{"compound": "Ba2LaRuO6", "space_group": "P-1", "system": "arsenic substituting for oxygen (site 3 of 3), substituted fraction x = 1/18", "method": "r2SCAN", "remark": "not the ground state", "mean distance between the dopant and the closest atom [angstrom]": 1.854, "relative change in mean atomic volume [%]": 3.461}